* hcp Sc [P63/mmc]: DFT-PBE cell volume V (2 atoms) 49.40 Å³
* Zr7Hf [Immm]: PET-OMAD-S (machine-learned potential) unit cell volume 354.6 Å³, number of formula units Z 2
* Dy2CoRuO6 [P21/c]: DFT-r2SCAN unit cell volume 225.6 Å³, number of formula units Z 2
* PbYCa [I4/mmm]: DFT-PBE cell volume 388.7 Å³, number of atoms in the cell 12, volume per atom 32.39 Å³
* PdV [Pmma]: mBEEF unit cell volume 54.90 Å³, number of atoms in the cell 4, volume per atom 13.73 Å³
* Ta3NbW4 [Pmmm]: DFT-PBEsol unit-cell volume 132.2 Å³, number of formula units Z 1, volume per atom 16.52 Å³
* Rh3Ir [Cmmm]: DFT-r2SCAN unit cell volume (Z = 2) 110.6 Å³
* WC2 [R-3m]: DFT-r2SCAN conventional cell volume (hexagonal axes, Z = 3) 76.95 Å³
* Heusler InZrPd2: vdW-DF3-opt2 unit-cell volume (Z = 4) 284.0 Å³, volume per atom 17.75 Å³
* Fe8ZnMn3O16 [R3m]: PBE+U conventional cell volume (hexagonal axes) 955.9 Å³, number of atoms in the cell 84
* CoLuTeSe [P3m1]: DFT (LDA) cell volume V 75.80 Å³, number of atoms in the cell 4, volume per atom 18.95 Å³
* Cr2HgO7 [P21]: r2SCAN+U conventional cell volume (Z = 2) 349.2 Å³, volume per atom 17.46 Å³
* Pt2MnSe6 [C2/m]: r2SCAN+rVV10 unit-cell volume 402.5 Å³, number of formula units Z 2, volume per atom 22.36 Å³
* Rb3CsI4 [Pm-3m]: r2SCAN+rVV10 unit cell volume 407.4 Å³, number of formula units Z 1, volume per atom 50.93 Å³
* Na2Ti(OH)6 [R-3]: r2SCAN+rVV10 cell volume V (hexagonal axes, Z = 3) 394.6 Å³
* BaFe2P2O8 [P21/c]: r2SCAN+U unit-cell volume 689.0 Å³, number of atoms in the cell 52
* Au3Mo [Fm-3m]: DFT (LDA) (remark: not the ground state) unit cell volume (Z = 4) 259.9 Å³, volume per atom 16.24 Å³
* CaAuAg3 [I4mm]: r2SCAN+D3(BJ)-ATM unit cell volume 211.3 Å³, number of formula units Z 2
* K2VO8P2 [P4bm]: DFT-r2SCAN unit cell volume (26 atoms) 371.3 Å³
* CuPt-ordered Ga2AsP [R3m]: DFT-r2SCAN unit cell volume (hexagonal axes, 12 atoms) 257.6 Å³
* zinc-blende CdS [F-43m]: SevenNet-l3i5 (machine-learned potential) cell volume V (Z = 4) 209.6 Å³
* RuCo4Si5 [P4/m]: DFT-PBEsol conventional cell volume (Z = 1) 108.3 Å³, volume per atom 10.83 Å³
* PdRuGd [Imma]: PET-OMat-S (machine-learned potential) unit-cell volume 222.6 Å³, number of atoms in the cell 12
* CsCl-type TlBr [Pm-3m]: DFT-PBE volume of the conventional unit cell 66.19 Å³, number of atoms in the cell 2